Crystal  Space group  Method  Remark  Result
calcium digermanide  P-3m1  GGA-PBE  -  unit cell volume (Z = 1) 71.10 Å³
Sc3Ca5  Cmmm  GGA-PBEsol  -  cell volume 515.5 Å³; number of formula units Z 2
cobalt(II) telluride  P4/nmm  rVV10  -  cell volume (Z = 2) 87.41 Å³
LaGaH6  R-3m  optB86b-vdW  -  volume of the unit cell (hexagonal axes) 223.4 Å³; number of atoms in the cell 24
ZnRb3F6  P-1  PET-MAD-S 1.6 (machine-learned potential)  -  cell volume (10 atoms) 180.9 Å³
WCrBa2O6  I4/mmm  r2SCAN+U  -  unit cell volume 276.2 Å³; number of formula units Z 2
CdZn5S5Se  P3m1  vdW-DF3-opt2  -  volume of the unit cell 252.2 Å³; number of formula units Z 1
VWS4  Pmmn  optB88-vdW  -  unit cell volume 214.3 Å³; number of atoms in the cell 12
Ni6IrFe  P4/mmm  HSE  doubtful  unit-cell volume (Z = 1) 93.16 Å³; volume per atom 11.65 Å³
Ni4ScThLa2  Pmm2  r²SCAN  -  conventional cell volume 168.0 Å³; number of atoms in the cell 8
C20H12AgN3O3  P-1  r2SCAN+rVV10  -  unit cell volume (Z = 2) 827.6 Å³
Zn3Pt2Mg  P6/mmm  r²SCAN  -  cell volume 96.63 Å³; number of formula units Z 1; volume per atom 16.11 Å³